First-principles data

We ran r2SCAN+D4 on wurtzite aluminum arsenide and found that its cell volume (Z = 2) is 90.59 Å³.

We ran PET-OMat-S (machine-learned potential) on Fe₂Pt (space group Fd3̄m, cubic) and found that its cell volume is 310.7 Å³ and its number of atoms in the cell is 24.

When YBeC (space group P6₃/mmc, hexagonal) is calculated with DFT-r2SCAN, the cell volume V is 73.44 Å³ and the number of atoms in the cell is 6.

We ran DFT-r2SCAN on TaRu₂In (space group P4/mmm, tetragonal) and found that its cell volume V is 64.34 Å³, its number of atoms in the cell is 4 and its volume per atom is 16.09 Å³.

When Ba₃Cd₂Sb₄ (space group C2/m, monoclinic) is calculated with r2SCAN+rVV10, the conventional cell volume (18 atoms) is 625.9 Å³.

When Sn6C5Ge (space group P3m1) is calculated with rev-vdW-DF2, the cell volume is 216.4 Å³, the number of atoms in the cell is 12 and the volume per atom is 18.03 Å³.

We ran DFT-PBE on Li₂Sn (space group Fm3̄m, cubic) and found that its unit cell volume is 282.1 Å³ and its number of formula units Z is 4.

When FeCoNi₅ (space group R3m, rhombohedral) is calculated with DFT-r2SCAN, the unit-cell volume (hexagonal axes, 21 atoms) is 225.0 Å³ and the volume per atom is 10.71 Å³.

When Mo₂TiN₃ (space group P6̄m2, hexagonal) is calculated with DFT-r2SCAN, the cell volume V is 59.73 Å³, the number of formula units Z is 1 and the volume per atom is 9.956 Å³.

When Bi₂CrS₄ (space group P3, trigonal) is calculated with r2SCAN+rVV10, the cell volume (Z = 8) is 1319 Å³.

We ran SevenNet-0 (machine-learned potential) on ordered Ge₀.₁₂₅Si₀.₈₇₅C (space group R3m, rhombohedral) and found that its unit cell volume (hexagonal axes, 48 atoms) is 513.9 Å³.

When Na₂MgFeF₆ (space group C2/m, monoclinic) is calculated with DFT-r2SCAN, the unit cell volume is 225.2 Å³ and the number of formula units Z is 2.

We ran DFT-r2SCAN on KMn₂P₂ (space group I4/mmm, tetragonal) and found that its conventional cell volume is 208.7 Å³, its number of atoms in the cell is 10 and its volume per atom is 20.87 Å³.

We ran DFT-HSE06 on Cr3MnSn2 (space group P4mm) and found that its conventional cell volume (Z = 1) is 82.86 Å³.

When BaCdMnZn₂As₂O₂ (space group I4mm, tetragonal) is calculated with DFT-PBEsol, the unit cell volume (Z = 2) is 309.6 Å³.

We ran DFT-r2SCAN on PtGa (space group P6₃/mmc, hexagonal) and found that its volume of the conventional unit cell is 67.48 Å³ and its number of atoms in the cell is 4.